{"compound": "CoNiAg", "space_group": "I4mm", "method": "PBEsol+DMFT", "electronic heat capacity coefficient γ [mJ/(mol K²)]": 102.99}
{"compound": "Sr2RuGa", "space_group": "R3m", "system": "+0.75% biaxial strain in the (0001) plane", "method": "PBEsol+DMFT", "electronic heat capacity coefficient γ [mJ/(mol K²)]": 10.768}
{"compound": "Cr1 Pd8", "space_group": "I4/mmm", "system": "(100) slab, 4.1 Å thin film", "method": "PBEsol+DMFT", "remark": "not the ground state", "electronic heat capacity coefficient γ [mJ/(mol K²)]": 101.88}
{"compound": "Cu7 Ni3", "space_group": "C2/m", "system": "(010) slab, 3.5 Å thin film", "method": "PBEsol+DMFT", "electronic heat capacity coefficient γ [mJ/(mol K²)]": 32.39}